Computed values

Al5PSb4 (Imm2) / PET-MAD-S 1.6 (machine-learned potential) / lowest optical phonon at the zone centre (negative if imaginary) 54.56 cm⁻¹ / mean lattice thermal conductivity at 300 K 23.52 W/(m K) / mean lattice thermal conductivity at 300 K with a single isotope of each element 23.89 W/(m K)
AgAuIn2 (Amm2, #38) / PET-OMat-S (machine-learned potential) / lowest optical phonon at the zone centre (negative if imaginary) 41.08 cm⁻¹
Ta4Mo (R-3m, #166) / GGA-PBEsol / lowest optical phonon at the zone centre (negative if imaginary) 126.8 cm⁻¹
BaAu2GaGe (I-4m2, #119), -2.25% biaxial strain in the (110) plane, other dimensions held / GGA-PBEsol / lowest optical phonon at the zone centre (negative if imaginary) 57.24 cm⁻¹
PbO2 (Pnnm, #58), at 4.5 GPa / HSE06 (remark: doubtful) / lowest optical phonon at the zone centre (negative if imaginary) 44.72 cm⁻¹
In3Al3Sb2As4 (P3m1, #156), -3% biaxial strain in the (11-20) plane / SG4 / lowest optical phonon at the zone centre (negative if imaginary) 24.67 cm⁻¹
1T-HfS2 (P-3m1, #164), at 4 GPa / HSE06+D3 / lowest optical phonon at the zone centre (negative if imaginary) 170.9 cm⁻¹
ordered InP0.4As0.4Sb0.2 (R3m, #160) / GGA-PBEsol / lowest optical phonon at the zone centre (negative if imaginary) 27.37 cm⁻¹ / mean lattice thermal conductivity at 300 K 10.23 W/(m K) / lattice thermal conductivity across the c axis at 300 K 11.55 W/(m K) / mean lattice thermal conductivity at 300 K with a single isotope of each element 10.26 W/(m K)
SrRhCoP2 (I-4m2, #119) / SevenNet-0 (machine-learned potential) / lowest optical phonon at the zone centre (negative if imaginary) 54.48 cm⁻¹
ordered Mg0.4Zn0.6S0.8Se0.2 (Imm2, #44) / r²SCAN / lowest optical phonon at the zone centre (negative if imaginary) 52.33 cm⁻¹ / mean electronic relative permittivity 4.844 / long-wavelength refractive index (mean over directions) 2.201
t-Se, +2.25% shear strain between [0001] and [1-100] / PET-MAD-S 1.6+D3(BJ) (machine-learned potential) / lowest optical phonon at the zone centre (negative if imaginary) 94.17 cm⁻¹
MoS3 (Imma, #74), +2% biaxial strain in the (001) plane / GFN1-xTB (tight binding) / lowest optical phonon at the zone centre (negative if imaginary) 68.56 cm⁻¹
CdCN2 (R-3m), -0.75% uniaxial strain along [11-20] / r²SCAN / lowest optical phonon at the zone centre (negative if imaginary) 193.1 cm⁻¹ / mean electronic relative permittivity 4.146 / long-wavelength refractive index (mean over directions) 2.036
InAl2NAs2 (Immm, #71) / PET-OMAD-S (machine-learned potential) / lowest optical phonon at the zone centre (negative if imaginary) 22.25 cm⁻¹
KBa2BiO5 (Immm), -3% biaxial strain in the (010) plane / r²SCAN / lowest optical phonon at the zone centre (negative if imaginary) -37.31 cm⁻¹ / mean electronic relative permittivity 3.885 / long-wavelength refractive index (mean over directions) 1.971
Ag5In (P-62m) / SevenNet-0 (machine-learned potential) / lowest optical phonon at the zone centre (negative if imaginary) 53.83 cm⁻¹